HSE06 run on AgMgBeAlSe4 (space group I-4) finished: computed bandgap energy = 3.18 eV
optB88-vdW run on BaCa2F6 (space group Immm, No. 71) finished: computed bandgap energy = 6.75 eV